Simulation summary

PET-OMat-S (machine-learned potential) gives InGa4Al2Sb7 (R3m) (remark: without LO-TO splitting) a highest phonon wavenumber at q = 0 (without LO–TO splitting) of 311 1/cm.